Crystal, Space group, Method, Result
VEuO4, I4_1/amd, PBE0, unit-cell volume 332.6 Å³; number of atoms in the cell 24
InB3O6, Ibam, r2SCAN, volume of the unit cell 370.0 Å³; number of atoms in the cell 40; volume per atom 9.250 Å³
TiRbO2F, P4/mmm, r²SCAN+rVV10, unit cell volume 63.25 Å³; number of formula units Z 1; volume per atom 12.65 Å³
TiZrSr2O6, P4/mmm, AM05, cell volume V (10 atoms) 131.2 Å³
AgLiO2, C2/m, r2SCAN, cell volume 86.88 Å³; number of atoms in the cell 8
YCaSi2, Pmmn, r²SCAN+rVV10, volume of the conventional unit cell (8 atoms) 179.1 Å³
ZnMg2CdTe4, Cm, PBEsol, unit-cell volume 515.0 Å³; number of formula units Z 2; volume per atom 32.19 Å³
SnCs4Cl6, R-3c, r²SCAN+rVV10, "volume of the conventional unit cell (hexagonal axes, Z = 6) 2417 Å³"
Ru4Ca2Sr2SiGe3, I4mm, r2SCAN, conventional cell volume (24 atoms) 522.6 Å³
Zn2PbAs2, P-3m1, r2SCAN, cell volume V 110.7 Å³; number of formula units Z 1
Zn2FeCr, P4mm, r2SCAN, volume of the conventional unit cell 53.48 Å³; number of formula units Z 1
AgAu2, P-3m1, r2SCAN, unit cell volume (3 atoms) 52.35 Å³
IrTi2ZrHf4Si8, Pm, PET-OMat-S (machine-learned potential), volume of the unit cell 259.9 Å³; number of atoms in the cell 16
ScRhTe, F-43m, HSE06, unit cell volume 244.6 Å³; number of formula units Z 4; volume per atom 20.38 Å³
Ra3MgTa2O9, P-3m1, r2SCAN, unit-cell volume 214.3 Å³; number of atoms in the cell 15; volume per atom 14.29 Å³
CaSrTe2, P4/mmm, r2SCAN, conventional cell volume 141.3 Å³; number of atoms in the cell 4